First-principles data

Crystal, Symmetry, Method, Remark, Ratio of bulk modulus to shear modulus, Longitudinal speed of sound [km/s], Transverse elastic wave velocity vt [km/s], Debye-averaged speed of sound [km/s], Debye characteristic temperature [K], κ_min [W/(m K)]
Zr3Ru2Pt, "P4/mmm, no. 123", r2SCAN meta-GGA, "metallic, and in good metals electrons carry most of the heat", 3.27, 5.00, 2.33, 2.63, 300, 0.79
La2Bi4O9, "C2, no. 5", r2SCAN meta-GGA, -, 2.59, 3.80, 1.92, 2.15, 250, 0.65
Cs2YbCl4, "I4/mmm, no. 139", r2SCAN+rVV10, -, 2.40, 2.96, 1.53, 1.72, 157, 0.32
Y6Bi3TeSe2, C2/m, r2SCAN+rVV10, "metallic, and in good metals electrons carry most of the heat", 1.71, 4.14, 2.37, 2.64, 258, 0.53
Zr3Sn2Se8, "C2/m, no. 12", r2SCAN+rVV10, -, 2.69, 3.40, 1.69, 1.90, 187, 0.41
β-PtO2, Pnnm, r2SCAN meta-GGA, -, 2.39, 5.61, 2.91, 3.26, 440, 1.3
magnesium thiogallate, "P-42m, no. 111", r2SCAN meta-GGA, -, 1.98, 5.20, 2.86, 3.19, 339, 0.77
Er3Cu3Sb4, "I-43d, no. 220", r2SCAN meta-GGA, -, 1.52, 4.18, 2.48, 2.74, 294, 0.66
Y5Sc, "P-62m, no. 189", r2SCAN meta-GGA, "metallic, and in good metals electrons carry most of the heat", 1.49, 4.43, 2.63, 2.92, 273, 0.53
PbCrO(BO3), "Pnma, no. 62", r2SCAN+U, -, 1.77, 4.85, 2.75, 3.06, 396, 1.1
PdCu4Zn, "C2/m, no. 12", r2SCAN meta-GGA, "metallic, and in good metals electrons carry most of the heat", 2.91, 4.94, 2.40, 2.69, 347, 1.0
ScHfRu2, "Fm-3m, no. 225", r2SCAN meta-GGA, "metallic, and in good metals electrons carry most of the heat", 2.09, 5.31, 2.87, 3.20, 374, 0.95
NbMnIr2, "P4/mmm, no. 123", r2SCAN meta-GGA, "metallic, and in good metals electrons carry most of the heat", 2.12, 4.96, 2.67, 2.98, 361, 0.95
HfFeRhGa, F-43m, r2SCAN meta-GGA, "metallic, and in good metals electrons carry most of the heat", 1.80, 5.09, 2.88, 3.20, 391, 1.0
Sr2FeVO6, "P4/mmm, no. 123", r2SCAN+U, "metallic, and in good metals electrons carry most of the heat", 1.63, 7.49, 4.35, 4.83, 634, 1.8
C10H8CdN2O2S2, "P21/c, no. 14", r2SCAN+rVV10, -, 2.75, 3.41, 1.69, 1.89, 252, 0.75